## Ga₃Al₂P₃S₃ (Pmm2), Mg_{Al}
r2SCAN with HSE06 band edges results
remark: further charges may be stable
emission linewidth at room temperature for electron capture by the 0 charge state: 0.44 eV